Calculated properties

r2SCAN run on BaTi2P2O (P4/mmm) finished: bulk elastic modulus = 84 GPa
HISS run on SrAu4ZnIn, slab cut parallel to the (100) plane, thickness ~7 Å, Cu replacing the outermost Au atoms finished: calculated band gap Eg = 0.00 eV